Computed values

According to DFT-LDA, Li4HF3 (Pm-3m, #221) (uniaxially strained by -0.75% along [111]) (remark: doubtful) has an effective mass of electrons of 1.32 m_e.